Simulation summary

Formula	Space group	System	Functional	Calculated min. direct gap [eV]
HfZrPtS6	Cm	on the lattice of HfZrPtSe6	r²SCAN+SOC	1.665